First-principles data

compound & space group & method & result \\
\hline
lanthanum titanium oxynitride & Ima2 & DFT-HSE06 & formation energy per atom -2.84 eV/atom \\
Cs2 Cu2 Te4 Ti1 & P4$_2$/mcm & DFT-PBE & volume 33.7 Å³/atom \\